Simulation summary

Co5Al4Si (P4/mmm, tetragonal) | r²SCAN (remark: without LO-TO splitting) | highest phonon wavenumber at q = 0 (without LO–TO splitting): 420 1/cm
ScTiMn2Cu8Ga4 (I4/mmm, tetragonal) | PET-OMat-S (machine-learned potential) | elastic tensor component C44: 79.68 GPa | polycrystalline Poisson's ratio ν (Hill average): 0.352